## Sr2In7Sn (P-4m2)
r2SCAN results
ΔE_f: -0.4 eV atom⁻¹

## Rh3MgSr2As4 (P-4m2, tetragonal)
r2SCAN results
abs(C_Q) for Mg: 1.23 MHz
highest ν_NQR(Mg): 0.370 MHz

## GaAl2N3 (Cc)
r2SCAN results
Ga RMS displacement per axis at 0 K: 0.035 angstrom
Al RMS displacement per axis at 0 K: 0.041 angstrom
N RMS displacement per axis at 0 K: 0.048 angstrom

## ilmenite magnesium metastannate
HSE06 results
BTE-calculated κ_latt in the direction of easiest heat flow at 300 K (DFT-HSE06): 13.24 W m-1 K-1

## ZnGa2GeN4 (I-4)
r2SCAN results
ΔE_f: -0.5 eV atom⁻¹

## Ga3AlN4 (I-42m), (102) surface
r2SCAN results
specific surface energy: 2.1 J m-2

## Ni3InSnS2 (R-3m)
r2SCAN results
ΔE_f: -0.4 eV atom⁻¹

## Pb2AlTi5 (P4/mmm, tetragonal)
r2SCAN results
incompressibility: 87 GPa

## TiTaNb2Mo (P21/m)
r2SCAN results
Ti-3d N(E_F) per eV per Ti atom: 1.45
Ta-5d N(E_F) per eV per Ta atom: 0.82
Nb-4d N(E_F) per eV per Nb atom: 0.81
Mo-4d N(E_F) per eV per Mo atom: 0.60

## wurtzite-stannite CZTS
HSE06 results
minimum site-exchange energy of two unlike atoms: 0.23 eV

## Co3FeB4 (Pm, monoclinic)
r2SCAN results
remark: metallic, and in good metals electrons carry most of the heat
Pugh's ratio B/G: 1.87
longitudinal wave velocity: 8.22 km s⁻¹
transverse wave speed c_T: 4.59 km s⁻¹
Debye velocity: 5.11 km s⁻¹
θ_Debye: 771 K
minimal lattice thermal conductivity (k_min): 2.5 W m-1 K-1

## Np2ScNa3Se6 (C2/m, monoclinic)
r2SCAN+rVV10 results
hull distance: 14 meV atom⁻¹
E_coh: 4.56 eV atom⁻¹
crystallographic density D_x: 5.81 g/cm^3
formation energy with SOC: -1.725 eV atom⁻¹

## slaked lime (Ca(OH)2) (C2/c, monoclinic), conduction electrons
HSE06 + spin-orbit coupling results
Seebeck coefficient α for a doping density of 1e+18/cm³ at 300 K: -400 uV/K
Seebeck coefficient α for a doping density of 1e+19/cm³ at 300 K: -209 uV/K
Seebeck coefficient α for a doping density of 1e+20/cm³ at 300 K: -67 uV/K

## IrZr2 (110) (I4/mcm, tetragonal), top layer 2 Zr, then Zr
r2SCAN results
work function φ: 3.4 eV

## Mg4As2Te (Fd-3m), (111) surface
r2SCAN+rVV10 results
specific surface energy: 0.9 J m-2

## Sc2WB6 (P6/mmm)
TM results
V/N: 9 Å³ per atom

## Nb3PdS6 (P6322, hexagonal)
PBEsol+DMFT at 600 K with a fixed double counting results
relative DMFT spectral weight of the magnetic ions at the poorer gap edge (taken as 0 for no gap or a gap set by a wide band): 0.00 %

## VMn3Ag3S8 (R-3m, rhombohedral), biaxially strained by +1.5% in the (0001) plane, cell otherwise fixed
HISS results
theoretical energy band gap: 0.0 eV

## ZrSSe (P3m1)
r2SCAN+D3(BJ) results
V/N: 24 Å³ per atom

## InAsO3 (R3m, rhombohedral)
r2SCAN shifted to the HSE06 gap results
energy at which direct absorption first reaches 1 per micrometre: 5.29 eV
theoretical onset–gap separation (E_onset − E_gap): 1.00 eV
energy at which direct absorption first reaches 10 per micrometre: 5.52 eV
589 nm absorption coefficient due to k-conserving transitions: 0.00 per μm
ideal solar cell efficiency η (thickness L = 0.5 μm, direct absorption): 0.0 %

## largely disordered Ni3Zr on top of amorphous ZrO2, interfacial oxygen 2 nm⁻²
r2SCAN results
remark: a learned potential made the glass; this method failed its lab check
Φ_m,eff: 3.813 eV

## NiSiP (F-43m, cubic)
PBEsol results
ΔE_f: -0.3 eV atom⁻¹

## AlGaMgSe4 (I-4, tetragonal)
r2SCAN+rVV10 results
in-plane electron effective mass m*_ab: 0.22 m_0
electron effective mass m_e* along the c direction: 0.36 m_0

## RhPdPt6 (P4/mmm)
r2SCAN results
unscreened Drude plasma frequency ħω_p: 6.89 eV
lowest principal unscreened plasma frequency: 6.31 eV
Q_LSP (−ε′/ε″) at 633 nm: 0.89
solar absorptance at zero transmittance: 21 %
daylight transmittance of a 10 nm film: 16 %
spectral width of the indefinite-permittivity range: 0.00 eV

## TlPuVCl6 (P-31c)
r2SCAN+U+rVV10 results
ΔE_f: -1.8 eV atom⁻¹

## NiS2O6F2 (P-3, trigonal)
Boltzmann equation in r2SCAN+U+rVV10 results
remark: without scattering by spins
lowest directional κ_L at 300 K (r2SCAN+U, phonon BTE): 0.92 W m-1 K-1
lattice thermal conductivity anisotropy κ_max/κ_min at 300 K (r2SCAN+U, BTE): 3.86
r2SCAN+U+rVV10 mean lattice thermal conductivity κ_l at 300 K: 2.7 W m-1 K-1

## BaK2I4 (C2/m, monoclinic)
HSE06 results
theoretical energy band gap: 4.5 eV

## GaNb4Se8 (F-43m)
r2SCAN results
crystallographic density D_x: 6.17 g/cm^3
energy relative to the most stable decomposition products: 10 meV atom⁻¹
E_coh: 4.72 eV atom⁻¹

## MnScLaGe2 (I-4m2, tetragonal)
r2SCAN results
elastic constant C11: 146 GPa
elastic constant C12: 44.6 GPa
elastic constant C13: 41.7 GPa
elastic constant C33: 145 GPa
elastic constant C44: 55.3 GPa
elastic constant C66: 66.1 GPa

## CBrN (R3m, rhombohedral)
LDA results
ΔE_f: 0.4 eV atom⁻¹
expt.: CBrN (Pmmn): formation enthalpy 33.58 kcal/mol, or 0.4854 eV/atom (298 K)

## GdLa3O (Pm-3m, cubic)
r2SCAN+rVV10 results
CIELAB lightness: 84
CIELAB a*: 1
CIELAB b*: 1
C*: 2

## GST124 (GeSb2Te4) (Pbam, orthorhombic), positive charge carriers (holes)
HSE06 + spin-orbit coupling results
Seebeck coefficient α for a doping density of 1e+18/cm³ at 600 K: 62 uV/K
Seebeck coefficient α for a doping density of 1e+19/cm³ at 600 K: 373 uV/K
Seebeck coefficient α for a doping density of 1e+20/cm³ at 600 K: 230 uV/K
Seebeck coefficient α for a doping density of 1e+21/cm³ at 600 K: 72 uV/K